Computed values

Compound; Space group; Functional; Result
Ba3BPO3; P63/mmc; GGA-PBE; volume of the conventional unit cell (Z = 2) 374.4 Å³
Sn2Ga2S5; Pna21; rVV10; "unit cell volume 879.1 Å³; number of formula units Z 4; volume per atom 24.42 Å³"